{"compound": "SiP", "space_group": "P-3m1, No. 164", "system": "carriers: holes", "method": "PBEsol, with HSE06's band energies", "μ_p along the axis of maximum hole mobility, from full matrix elements [cm²/(V s)]": 160, "ab-plane hole mobility μ_h for tetragonal, trigonal or hexagonal symmetry [cm²/(V s)]": 33, "μ_h along c (tetragonal, trigonal or hexagonal) [cm²/(V s)]": 160, "weighted hole mobility μ(m*_DOS/m_e)^(3/2) [cm²/(V s)]": 150, "momentum scattering time of holes [fs]": 23, "absolute value of the Seebeck coefficient S at p = 10¹⁸ cm⁻³ (p-type, same model) [μV K⁻¹]": 480}